Simulation summary

Q: What does MACE-MPA-0 (machine-learned potential) give for HfZr3O8 [P-4m2, No. 115]?
A: The volume of the conventional unit cell is 139.8 Å³, the number of formula units Z is 1 and the volume per atom is 11.65 Å³.

Q: What does r²SCAN+rVV10 give for SrZrAs2O8 [C2/m]?
A: The volume of the conventional unit cell is 350.8 Å³ and the number of atoms in the cell is 24.

Q: What does DFT (LDA) give for VTi3Si3Ge [Pm, No. 6]?
A: The volume of the conventional unit cell is 112.8 Å³ and the number of formula units Z is 1.

Task: estimate the r²SCAN+rVV10 result for Na4Pt5H2 [P4/mnc, No. 128].
Answer: volume of the conventional unit cell (22 atoms) 343.0 Å³

Task: estimate the PBE+U result for NiTlSbO4 [R-3, No. 148].
Answer: volume of the conventional unit cell (hexagonal axes, 42 atoms) 731.2 Å³

Task: estimate the r²SCAN+rVV10 result for koutekite (Cu5As2).
Answer: volume of the conventional unit cell (28 atoms) 371.0 Å³ and volume per atom 13.25 Å³

Task: estimate the r²SCAN+rVV10 result for O'3-sodium nickel dioxide.
Answer: volume of the conventional unit cell (Z = 2) 77.28 Å³

Q: What does DFT (r2SCAN) give for CrRuGa [I4mm, No. 107]?
A: The volume of the conventional unit cell (6 atoms) is 81.42 Å³.

Task: estimate the r²SCANh result for Cs3K(TeO3)2 [P321, No. 150].
Answer: volume of the conventional unit cell (12 atoms) 290.6 Å³ and volume per atom 24.22 Å³

Q: What does rev-vdW-DF2 give for Sn2SSe [Pmn21]?
A: The volume of the conventional unit cell is 208.4 Å³ and the number of atoms in the cell is 8.

Q: What does r²SCAN+U give for CeCo2CmO6 [P21, No. 4]?
A: The volume of the conventional unit cell is 234.0 Å³, the number of atoms in the cell is 20 and the volume per atom is 11.70 Å³.

Q: What does rVV10 give for 2H-tungsten(IV) selenide [P63/mmc, No. 194]?
A: The volume of the conventional unit cell is 129.1 Å³, the number of atoms in the cell is 6 and the volume per atom is 21.52 Å³.